ordered InSb0.75P0.25 (Pmm2, No. 25) / hybrid DFT (HSE06) / formation energy -0.23 eV per atom